crystal, symmetry, method, lowest optical phonon at the zone centre (negative if imaginary) [cm⁻¹]
MgGeN2, "P3m1, No. 156", PBE+D3, 151.9